Simulation summary

compound & space group & theory & average longitudinal optical (LO) phonon energy [meV] \\
\hline
Ag2GeO3 & P212121 & r²SCAN & 39 \\
Cu$_{2}$CdSiTeS$_{3}$ & Cm & r²SCAN & 29 \\